Calculated properties

| Formula | Space group | Case | Theory | Remark | Result |
|---|---|---|---|---|---|
| VRuCrPt | No. 47 | - | AM05 | doubtful: it includes the strain energy of another functional's geometry | formation energy -0.2 eV per atom |
| ordered LaAu$_2$Ge$_{0.5}$Si$_{1.5}$ | No. 115 | (001)-oriented surface, terminated by half a layer of Au over La and, on the other side, terminated by half a layer of Au over GeSi | r2SCAN | - | mean surface energy 1.24 J/m²; mean tensile surface stress averaged over directions 2.4 N/m |
| CaCdSe$_2$ | No. 115 | (113)-oriented surface | r2SCAN+rVV10 | - | surface energy 0.6 J/m² |
| K$_2$ZrGe$_2$O$_6$ | No. 12 | - | r2SCAN shifted to the HSE06 gap | - | onset of direct absorption at 1 per μm 5.07 eV; calculated onset above band gap 0.26 eV; onset of direct absorption at 10 per μm 5.64 eV; direct absorption at 589 nm 0.00 per μm; efficiency of an ideal solar cell 0.5 μm thick by direct absorption 0.0 % |
| TiF$_4$ | No. 15 | - | r2SCAN + spin-orbit coupling | - | valence spin splitting 0.00 meV; valence spin splitting coefficient α 0.00 eV Å; conduction spin splitting 0.00 meV; conduction spin splitting coefficient α 0.00 eV Å |
| MnZn$_6$Ga$_2$ | No. 12 | - | r2SCAN | - | formation energy 0.0 eV per atom |
| P | No. 12 | (20-1)-oriented surface | r2SCAN+rVV10 | perhaps lowered by a distortion | surface energy 0.1 J/m² |
| HfPtCuGa | No. 216 | - | r2SCAN | - | mean interband ε2 from 800 to 2500 nm 16 |
| ordered K$_{0.5}$Na$_{0.5}$ZnP | No. 164 | - | MN15-L | doubtful | mean electron effective mass 0.67 electron masses |
| CaPd$_3$Sb$_2$ | No. 12 | - | r2SCAN | - | interband ε2 (0.5 eV) 63; interband ε2 (0.75 eV) 42; interband ε2 (1 eV) 34; interband ε2 (1.25 eV) 26; interband ε2 (1.5 eV) 18; interband ε2 (2 eV) 10 |
| Ba$_2$In$_5$P$_5$ | No. 62 | - | r2SCAN+rVV10 | - | elastic constant (C11) 85.7 GPa; elastic constant (C12) 34.5 GPa; elastic constant (C13) 25.1 GPa; elastic constant (C22) 107 GPa; elastic constant (C23) 29.9 GPa; elastic constant (C33) 107 GPa |
| Rh2CoAl3 | P4/mmm | - | r2SCAN | - | formation energy -1.0 eV per atom |
| CI3F3Si | C2/m | - | HSE06+BSE | - | binding energy of the lowest direct exciton 1.826 eV |
| NaSn$_4$(PO$_4$)$_3$ | No. 161 | - | r2SCAN | - | calculated least direct gap with spin-orbit coupling 4.13 eV |
| MgPt$_4$P$_6$ | No. 15 | - | r2SCAN | - | formation energy -0.8 eV per atom |
| Ta$_2$Mo$_2$O$_{11}$ | No. 166 | - | r2SCAN and r2SCAN+rVV10 | has imaginary modes | electronic permittivity 4.20; refractive index 2.05; birefringence 0.146; reflectance below the gap 0.118; electronic polarisability 28.2 Å³ per formula unit; highest polar longitudinal frequency 1061 cm-1 |
| CuBi | No. 14 | - | LDA | - | density 10.12 g/cm³; energy above competing phases 22 meV/atom; states at Fermi level 0.24 per eV per atom |
| ordered Na$_2$AgSb$_{0.5}$P$_{0.5}$ | No. 38 | - | r2SCAN shifted to the HSE06 gap | - | calculated onset above band gap 0.39 eV; onset of direct absorption at 10 per μm 1.69 eV; direct absorption at 589 nm 24 per μm; efficiency of an ideal solar cell 0.5 μm thick by direct absorption 25.9 % |
| TbB$_2$C$_2$ | No. 127 | (102)-oriented surface | r2SCAN | - | surface energy 1.9 J/m² |
| ordered Hf$_{0.5}$Zr$_{1.5}$In | No. 164 | - | revTPSS | - | calculated band gap 0.0 eV |
| CaZnUO5 | C2/c | - | r2SCAN | - | net magnetic moment 0.0 μB per atom |
| CaIr$_2$Ga$_2$ | No. 139 | - | r2SCAN | - | states at the Fermi level 0.32 per eV per atom |
| chalcopyrite CdSiAs2 | I-42d | Eu on Cd's site, in the growth that favours it most | r2SCAN with HSE06 band edges | - | formation energy with Fermi level at valence band top (charge +1) 1.08 eV; formation energy with Fermi level at valence band top (charge 0) 1.44 eV; formation energy with Fermi level at valence band top (charge -1) 3.29 eV |
| La$_2$Ni$_4$Ga$_3$ | No. 64 | - | r2SCAN | - | mean Bader basin volume (La) 20.5 Å³; mean Bader basin volume (Ni) 15.2 Å³; mean Bader basin volume (Ga) 16.3 Å³ |
| SrCuSn4 | P21/m | - | r2SCAN | - | bulk modulus 49 GPa |
| RuRh$_6$Pt | No. 123 | - | r2SCAN | - | field gradient Vzz (Ru) -0.73 ×10²¹ V/m²; field gradient's asymmetry (Ru) 0.00; quadrupole coupling size (Ru) 8.07 MHz; highest NQR line (Ru) 2.42 MHz |
| Ti$_3$GaC | No. 221 | +3% biaxial strain in the (001) plane, other dimensions held | PBEsol+SOC | - | calculated band gap 0.0 eV |
| ordered Sr$_{0.5}$Ca$_{1.5}$Mg$_3$Ga | No. 160 | - | r2SCAN | - | lowest optical phonon at the zone centre (negative if imaginary) 65.42 cm⁻¹ |
| Ti$_5$Ru$_3$ | No. 123 | - | r2SCAN | - | plasma frequency 3.88 eV; rms Fermi velocity 3.67 ×10⁵ m/s; resistivity times mean free path 12.9 ×10⁻¹⁶ Ω m²; lowest plasma frequency 2.00 eV; highest plasma frequency 4.54 eV; resistivity times mean free path along best axis 9.43 ×10⁻¹⁶ Ω m² |
| CaMg$_2$In$_9$ | No. 123 | - | r2SCAN | - | resistivity times mean free path along worst axis 12.6 ×10⁻¹⁶ Ω m² |
| Pd$_5$Pt$_5$Cu$_2$ | No. 12 | - | r2SCAN | - | mean Bader basin volume (Pd) 14.3 Å³; mean Bader basin volume (Pt) 16.4 Å³; mean Bader basin volume (Cu) 10.6 Å³ |
| ordered AuAl$_{0.5}$Ga$_{0.5}$S$_2$ | No. 23 | - | vdW-DF2 | - | volume 25 Å³ per atom |